r²SCAN + SOC gives BaSrMgAsP (space group Cmc2_1) a undoped carriers of each sign (600 K) of 2.9e+14 per cm³ and a undoped carriers of each sign (900 K) of 3.4e+16 per cm³.
HSE06 + SOC predicts that Sn4TeSe2S (space group P2/m) has a undoped carriers of each sign (300 K) of 2.1e+19 per cm³, a undoped carriers of each sign (600 K) of 3.4e+19 per cm³ and a undoped carriers of each sign (900 K) of 5.7e+19 per cm³.
r²SCAN + SOC gives Ag3O (space group P-31m) (remark: The undoped crystal's own electrons and holes change the coefficient by 10 μV/K or more up to 10²¹ per cm³ at 300 K, up to 10²¹ at 600 K and up to 10²¹ at 900 K, and the second set's often at heavier doping and lower temperature too. Those values, of which some even have their sign reversed, hang on the overlap, and on giving electrons and holes the same relaxation time. r2SCAN can close a real gap. HSE06 gives these bands no gap) a undoped carriers of each sign (300 K) of 5.1e+20 per cm³, a undoped carriers of each sign (600 K) of 5.6e+20 per cm³ and a undoped carriers of each sign (900 K) of 6.4e+20 per cm³.